At the r2SCAN+rVV10 level, C10H12FeN6O2PdS4 (space group P-1) shows a mean Bader charge (Fe) of 1.66 e, a mean Bader charge (Pd) of 0.37 e, a mean Bader charge (C) of 0.54 e, a mean Bader charge (O) of -1.20 e, a mean Bader charge (N) of -1.36 e and a mean Bader charge (H) of 0.16 e.
At the r2SCAN level, Hf4PdAg (space group P4/mmm) shows a permittivity at 633 nm (ε1) of 4.7 and a permittivity at 633 nm (ε2) of 21.
According to r2SCAN, YOF (space group Pnma) has a field gradient Vzz (F) of -1.18 ×10²¹ V/m² and a field gradient's asymmetry (F) of 0.38.
At the HSE06 level, RbTlGeSeS2 (space group C2/m) shows a computed band gap of 2.3 eV.
At the r2SCAN level, Ag2CdSiSe4 (space group I-42m) (+0.5% uniaxial strain along [001]) (remark: without LO-TO splitting) shows a highest zone-center phonon frequency of 408 cm⁻¹.
According to r2SCAN, LaRh6Si4 (space group P-6m2) has a bulk modulus of 210 GPa.
According to r2SCAN+rVV10, InP(110) deposited on AlAs(110) has a valence offset (film less substrate) of 0.21 eV.
According to r2SCAN's bands fitted to HSE06's (with spin-orbit coupling), KNa3InGa3BiSb15 (space group Pm) (temperature: 600, bands: hse06, carriers: electrons, doping: 19) has a band gap of the bands used, in HSE06 with spin-orbit coupling of 0.59 eV.